DFT results

1. Ti3CoIr2GaAl2 (Amm2, #38): r2SCAN meta-GGA d ln M/d ln V 3.18, bulk modulus 184 GPa
2. CdZnS2 (Pna21, #33): r2SCAN meta-GGA maximum longitudinal piezoelectric stress coefficient 0.35 C/m2, largest longitudinal piezoelectric modulus d 5.2 pC/N, largest piezoelectric shear constant d 8.6 pC/N, magnitude of dh 0.6 pC/N, maximum longitudinal piezoelectric voltage coefficient g33* 61.5 mV m/N, highest thickness coupling coefficient k_t² 1.2 %
3. Pb2HgO2Cl2 (C2/m), holes: r2SCAN + spin-orbit coupling S (600 K, doping 1e+18 cm⁻³) 607 uV/K, S (600 K, doping 1e+19 cm⁻³) 410 uV/K, S (600 K, doping 1e+20 cm⁻³) 225 uV/K, S (600 K, doping 1e+21 cm⁻³) 89 uV/K
4. tetragonal SrHfO3 (I4/mcm), -0.75% uniaxial strain along [110]: r2SCAN meta-GGA (remark: doubtful) harmonic mean of the directional hole effective masses 2.225 mₑ
5. TiRhAl2 (P4/mmm, #123): PET-OMAD-S (machine-learned potential) compression modulus 137 GPa
6. Ba2CaTe3 (P-3m1, #164), N_Te center, site 2d at 1/3 2/3 0.86, in the growth that favours it most: r2SCAN+rVV10 with HSE06 band edges formation energy with the Fermi level at midgap 3.01 eV
7. KCoScCl6 (C2, #5): r2SCAN+U+rVV10 calculated min. direct gap 3.55 eV
8. MgZnTe2 (I-42d, #122), temperature: 900, bands: hse06, carriers: electrons, doping: 19: AMSET without the carriers' screening of phonons (r2SCAN's bands fitted to HSE06's, with spin-orbit coupling) fraction of electron scattering due to polar phonons in the pure crystal at 900 K 93 %, polar optical phonon scattering rate of electrons in the pure crystal at 900 K 105.0 per ps, σ (AMSET, ne = 10¹⁹ cm⁻³, T = 900 K) 97 S/cm, Seebeck coefficient calculated with AMSET at 900 K and an electron concentration of 10¹⁹ cm⁻³ -225 uV/K
9. Rb3CoO4 (Imm2): r2SCAN+U electron mass parallel to the b-axis 4.6 mₑ, a-axis electron effective mass 5.0 mₑ, electron mass parallel to the c-axis 6.9 mₑ
10. C12H16N2O12 (P-1, #2): r2SCAN+rVV10 hole mass 18° off the a-axis 24 mₑ, hole eff. mass (11° from [1−1−1]) 46 mₑ
11. TiSn4O10 (P-1, #2), p-type transport: HSE06 + spin-orbit coupling (S²σ/τ)_max at room temperature 4.2 ×10¹⁰ W/(m K² s), (S²σ/τ)_max at T = 600 K 10 ×10¹⁰ W/(m K² s), (S²σ/τ)_max at T = 900 K 16 ×10¹⁰ W/(m K² s)
12. HfAuAl (P-6m2, #187): PET-MAD-S 1.6 (machine-learned potential) minimum optical phonon frequency ω_min at the Γ point (imaginary modes negative) 75.20 1/cm
13. kesterite-type CZTSe, -1% uniaxial strain along [001]: HSE06 hybrid DFT calculated lowest direct bandgap 0.765 eV; vs measured: unstrained Cu2ZnSnSe4 (tetragonal, I-4): band gap = 1.0 eV
14. Co2OsGe4 (I4122, #98): r2SCAN meta-GGA ΔHf -0.02 eV per atom
15. ZrTa2 (Fd-3m, #227), neutral H_i center, 24-atom cell: r2SCAN meta-GGA N(E) within ~0.4 eV of EF 1.612 states/eV per atom
16. KVPO4·H2O (Pmn21, #31): HSE06 hybrid DFT max abs(m) in V atomic spheres 2.26 Bohr magnetons
17. vanadium pentasulfide (V2S5) (P1, #1): HSE06 hybrid DFT calculated min. direct gap 0.06 eV
18. tetragonal lanthanum oxyfluoride, (201) face: r2SCAN meta-GGA surface energy γ 0.79 J/m²
19. CaAg2V4O12 (P4/nbm, #125): r2SCAN meta-GGA 1D u_rms(Ag) at 298 K 0.119 Å, 1D u_rms(Ca) at 298 K 0.093 Å, 1D u_rms(V) at 298 K 0.088 Å, 1D u_rms(O) at 298 K 0.113 Å
20. Cs2RuBr5Cl (I4mm): r2SCAN+rVV10 ab-plane hole mass 2.0 mₑ
21. cubic perovskite CsYbCl3 (Pm-3m), +2.4% uniaxial strain along [110]: GGA-PBEsol (remark: doubtful) direction-averaged optical dielectric constant 2.900, orientationally averaged refractive index in the long-wavelength limit 1.703
22. CaCo2Ga2 (I4/mmm, #139): r2SCAN meta-GGA minimum cobalt–gallium bond distance d_min 2.34 Å, minimum calcium–cobalt bond distance d_min 3.21 Å
23. Ti2VO4 (Fdd2): HSE06 hybrid DFT MFP below which phonons contribute 50% of κ_lat at room temperature (HSE06, BTE) 37.7 nm, 4ph share of the total scattering rate of heat-carrying phonons at room temperature (HSE06 phonon BTE) 3.1 %
24. RhPt2Al2 (Cmmm, #65): r2SCAN meta-GGA (remark: elastically unstable) elastic constant C44 -3.3 GPa, elastic constant C55 82.1 GPa, elastic constant C66 45.9 GPa
25. LaNi2Au (Pmma, #51): r2SCAN meta-GGA Vzz(La) -3.59 ×10²¹ V/m², EFG asymmetry (La) 0.78, absolute value of eQV_zz/h at the lanthanum nucleus 17.9 MHz, highest La NQR frequency 3.59 MHz
26. aluminum fluoride (AlF3) (Pm-3m, #221): r2SCAN meta-GGA ratio of bulk to shear moduli (K/G) 1.62, vl 9.11 km/s, shear wave velocity 5.30 km/s, mean sound velocity vm 5.88 km/s, Debye characteristic temperature 773 K, minimum lattice thermal conductivity 2.1 W/m·K
27. Ir(111) on TiSi(210) (FeB structure): r2SCAN+rVV10 interlayer distance at the interface 1.74 Å
28. Hf2MnCu (P4/mmm, #123): r2SCAN meta-GGA calculated Eg^SOC 0.00 eV
29. CoPd2Ni2 (I4mm, #107): DFT-LDA net magnetization 0.75 Bohr magnetons per atom
30. La3In2Ga3O12 (Ia-3d): r2SCAN + spin-orbit coupling valence-band spin-splitting energy 0.00 meV, spin-splitting parameter α of the valence band 0.00 eV Å, CB spin splitting 0.00 meV, conduction-band spin-splitting constant α 0.00 eV Å
31. c-zirconium(IV) nitride, Sc_Zr center, in equilibrium with the phases into which the crystal would decompose: r2SCAN with HSE06 band edges formation energy with the Fermi level at midgap 0.83 eV
32. Sr6Ca12Mg (R-3, #148): r2SCAN meta-GGA absolute value of eQV_zz/h at the magnesium nucleus 1.55 MHz, highest Mg NQR frequency 0.465 MHz